DFT results

formula & space group & method & result \\
\hline
trigonal In$_6$Sb$_3$PAs$_2$ & P3m1, #156 & PBE & unit-cell volume (Z = 1) 389.4 Å³ \\
tetragonal Ti$_2$WAl intermetallic & P4/mmm, #123 & PET-OMAD-S (machine-learned potential) & unit-cell volume (Z = 1) 63.09 Å³; volume per atom 15.77 Å³ \\
NaCl-type strontium telluride & - & PBEsol & unit-cell volume (Z = 4) 288.3 Å³ \\
rhombohedral ZnGaSbTe & R3m, #160 & PBEsol & unit-cell volume (hexagonal axes, Z = 3) 339.3 Å³ \\
cubic aluminum gallium antimonide (Al$_3$GaSb$_4$) & P$\bar{4}$3m, #215 & PBEsol & unit-cell volume 232.2 Å³; number of formula units Z 1 \\
Tl2FeGaSe4 & Cm & r²SCAN+rVV10 & unit-cell volume 435.2 Å³; number of atoms in the cell 16 \\
tetragonal dimolybdenum nitride & - & PBE & unit-cell volume (12 atoms) 145.1 Å³ \\
PtSn4-type IrSn$_4$ & - & r²SCAN & unit-cell volume (Z = 4) 463.6 Å³ \\